compound  space group  case  functional  result  expt.
Mo3W5  C2  on the lattice of Nb3W5  r2SCAN  N(E) within ~0.2 eV of E_F 0.474 states/eV per atom  -
SrIrSiN  P4/nmm  -  r2SCAN  ε′(633 nm) 5.1; absorptive part ε_2 of the complex permittivity for 633 nm light 9.1  -
Zr12PtIn3  P4/mmm  -  r2SCAN  density of states at the Fermi energy 1.01 per eV per atom  -
cubic InAgRb₂F₆  Fm3̄m, #225  -  r2SCAN  lowest q = 0 optical phonon frequency ν_opt (minus sign if imaginary) -61.55 cm^-1  -
monoclinic lanthanum oxysulfate  C2/c, #15  -  AM05  sound velocity, longitudinal 5.33 km/s; transverse acoustic velocity 2.65 km/s; Debye temperature 369 K  Debye temperature 360 K (powder, calorimetric, common value for Y, La, Eu compounds, ±50 K)
tetragonal Al₂PtIrFe₂Mn₂  P4̄m2, #115  -  r2SCAN  electric field gradient V_zz at Mn 1.84 ×10²¹ V/m²; magnitude of the Mn quadrupole coupling constant 14.7 MHz; frequency of the uppermost Mn NQR line 4.40 MHz; electric field gradient V_zz at Al -0.57 ×10²¹ V/m²; EFG asymmetry parameter η at the Al site 0.64  -
F-43m InP(110) on Fdd2 Ag2O3(010)  -  -  r2SCAN+rVV10 with HSE06 band edges  valence-band edge of InP above that of Ag₂O₃ 1.01 eV; conduction-band edge of InP above that of Ag₂O₃ 0.689 eV  -
zinc-blende aluminum antimonide  -  Sb-site N (N_Sb)  r2SCAN+rVV10 with HSE06 band edges  no. of unpaired electrons for defect charge 0 0.00; no. of unpaired electrons for defect charge -1 1; no. of unpaired electrons for defect charge -2 0.00  -
tetragonal SrO₂ (001)/cubic GeTe (110)  -  -  r2SCAN+rVV10  work of separation W_sep 0.352 J m-2; shortest interatomic distance across the interface 2.89 Å; dipole-induced potential shift at the interface -0.360 eV  -
tetragonal PdCoSi₄  P4/mmm, #123  -  LDA  N(E) within ~0.2 eV of E_F 0.208 states/eV per atom  -
tetragonal Pb₂RbCs₂Cl₇  I4/mmm, #139  -  HSE06  computed VBM–CBM gap 3.2 eV  -
CdZnS2  Pna21  -  r2SCAN  Pugh's ratio B/G 2.81; longitudinal wave velocity 4.74 km/s; speed of sound (transverse waves) 2.33 km/s; Debye velocity 2.61 km/s; Debye temperature 277 K; κ_min 0.66 W/(m K)  -